Calculated properties

Within HSE12, trigonal As4CaMg5 in No. 164 ((10-10)-plane biaxial strain: -4.5%) is found to have a calculated band gap of 1.5 eV. tetragonal AuCaCuSi2 in No. 119 was studied in r2SCAN, where its field gradient Vzz (Ca) equals 0.31 ×10²¹ V/m², its field gradient's asymmetry (Ca) equals 0.00, its quadrupole coupling size (Ca) equals 0.307 MHz, its highest NQR line (Ca) equals 0.066 MHz, its field gradient Vzz (Cu) equals -0.49 ×10²¹ V/m² and its field gradient's asymmetry (Cu) equals 0.00. Within PET-OMAD-S (machine-learned potential), rhombohedral Ga3In2P3Sb2 in No. 160 is found to have an elastic constant C44 of 23.74 GPa, a Poisson's ratio (Hill average) of 0.298, a Vickers hardness (empirical estimate) of 4.020 GPa, a longitudinal speed of sound in a polycrystal of 4.271 km/s, a transverse speed of sound in a polycrystal of 2.292 km/s and an elastic Debye temperature of 259.2 K. Oxygen-site chlorine in cubic Bi12O20Sn in No. 197 (direct coordinates 0.19 0.19 0.19, Wyckoff symbol 8c) was studied in HSE06, where its transition level above valence band (+1/-1) equals 3.19 eV and its transition level below conduction band (+1/-1) equals 0.32 eV. Zinc-site lithium in rhombohedral OPYZn in No. 166 (at the defect's most favorable μ limit) was studied in r²SCAN with HSE06 band edges, where its formation energy with Fermi level in mid gap equals -0.27 eV. Within r²SCAN+rVV10, a-Se0.45As0.36Ga0.19 (remark: a learned potential made the glass) is found to have a harmonic heat capacity (500 K) of 0.323 J/(g K) and a harmonic heat capacity (600 K) of 0.325 J/(g K). the tetragonal Cu2CdGeSe4(001)/cubic GaAs(100) interface was studied in r²SCAN+rVV10 with HSE06 band edges, where its valence offset (film less substrate) equals -0.995 eV and its conduction offset (film less substrate) equals -1.47 eV. orthorhombic InO4Ta in No. 65 (+4.5% shear deformation between [010] and [100]) was studied in r²SCAN+D3(BJ)-ATM, where its lowest optical phonon at the zone centre (negative if imaginary) equals 29.71 cm⁻¹, its mean electronic relative permittivity equals 4.596 and its long-wavelength refractive index (mean over directions) equals 2.144. Within r²SCAN+U, V3Si2O8 in C2 is found to have a net magnetic moment of 0.0 μB per atom. trigonal N4NbRuTi2 in No. 156 (cell parameters taken from NbMo2RuN4) was studied in PBEsol, where its density of states within about 0.2 eV of the Fermi level equals 0.713 states/eV per atom. Within r²SCAN + SOC, electrons in the conduction band of tetragonal B2Rh5Sc2Si in No. 127 (remark: The undoped crystal's own electrons and holes change the coefficient by 10 μV/K or more up to 10²¹ per cm³ at 300 K, up to 10²¹ at 600 K and up to 10²¹ at 900 K, and the second set's often at heavier doping and lower temperature too. Those values hang on the overlap, and on giving electrons and holes the same relaxation time. r2SCAN can close a real gap. HSE06 gives these bands no gap) is found to have a Seebeck coefficient at 300 K (doping 1e+18 per cm³) of -11 μV/K, a Seebeck coefficient at 300 K (doping 1e+19 per cm³) of -11 μV/K, a Seebeck coefficient at 300 K (doping 1e+20 per cm³) of -10 μV/K and a Seebeck coefficient at 300 K (doping 1e+21 per cm³) of -7 μV/K. Within r2SCAN, orthorhombic N4Sc3Zr in No. 65 is found to have an elastic constant (C11) of 455 GPa, an elastic constant (C12) of 112 GPa, an elastic constant (C13) of 107 GPa, an elastic constant (C22) of 459 GPa, an elastic constant (C23) of 112 GPa and an elastic constant (C33) of 461 GPa. monoclinic Fe4Mn8Y in No. 8 was studied in r2SCAN, where its magnetisation equals 0.088 T and its spin polarisation at Fermi level equals 11 %. triclinic CuO3Ta in No. 2 was studied in r2SCAN, where its density equals 7.58 g/cm³ and its cohesive energy equals 6.29 eV/atom. Within r2SCAN, Re4Al11 in P-1 is found to have an interband ε2 (0.5 eV) of 6.9, an interband ε2 (0.75 eV) of 5.1, an interband ε2 (1 eV) of 5.1, an interband ε2 (1.25 eV) of 5.3, an interband ε2 (1.5 eV) of 5.7 and an interband ε2 (2 eV) of 11. Within PBEsol, K4Mg4As2BiSb in I4mm is found to have a calculated band gap of 0.8 eV.